SbNO (Cc, No. 9) by r2SCAN => unit cell volume (Z = 4) 242.9 Å³